With r2SCAN, we obtain for Ge2 La2 Se1 [R-3m] (under 4 GPa) a density of states within about 0.2 eV of the Fermi level of 0.331 states/eV per atom.

With r2SCAN, we obtain for Hf1 Pt5 Sc4 [P4/mmm] a bulk modulus of 146 GPa.

With r2SCAN+rVV10, we obtain for Rb1 S3 Si1 [P-1] an electron effective mass of 0.88 m_e.

Calculations on Cs2 Sb1 Tl1 [Imm2] with r2SCAN yield a r2SCAN gap without the coupling of 0.22 eV.

With HSE06, we obtain for NaGeO6I [P312] (-3% biaxial strain in the (0001) plane, other dimensions held) (remark: without LO-TO splitting) a highest zone-center phonon of 770 cm-1.

With r2SCAN-L, we obtain for Ge3 Nb2 Zr2 [C2/m] a calculated band gap of 0.00 eV.

Calculations on C22H12N2 [P21/c] with r2SCAN+rVV10 yield a nearest neighbours (C–H) of 1.08 Å, a nearest neighbours (C–C) of 1.22 Å and a nearest neighbours (C–N) of 1.32 Å.

Calculations on C9H14Br5Cu2N [P-1] with HSE06 yield a calculated band gap of 1.97 eV.

Calculations on K4 Nb3 O12 U1 [Im-3m] with r2SCAN+U yield a volume of 13.6 Å³/atom.

With r2SCAN, we obtain for Ag2 Ba2 O2 Se2 Zn1 [Cmce] an electron effective mass of 0.30 m_e.

Calculations on C32H26CoF6N4O6 [P-1] with HSE06 yield a calculated least direct gap of 3.10 eV.

Calculations on tetragonal MoO2(100) on top of cubic BAs(110) with r2SCAN+rVV10 with HSE06 band edges (remark: this method failed a lab check: a barrier's change between two metals on one substrate) yield an electron barrier of 1.41 eV and a hole barrier of 0.345 eV.

With RS-DDH, we obtain for CaGa4P4S [R3m] a calculated smallest direct gap of 1.695 eV.

With HSE06, we obtain for the indium–indium complex (In_Si–In_Si) in diamond cubic Si [Fd-3m] (remark: shallow levels aren't counted) a highest stable charge of 0 e and a lowest stable charge of -1 e.

Calculations on Ba1 Ga1 Ni1 Zn2 [P4/mmm] with r2SCAN yield a resistivity times mean free path along worst axis of 22.3 ×10⁻¹⁶ Ω m² and a spin polarisation of current of 8 %.

With PBEsol, we obtain for a neutral Al-on-Ti antisite (next to 3 Al, 3 Ni, 5 Ru and 3 Ti) in Ti2Ru2NiAl [P3m1] (36-atom cell) a density of states within about 0.4 eV of the Fermi level of 0.662 states/eV per atom.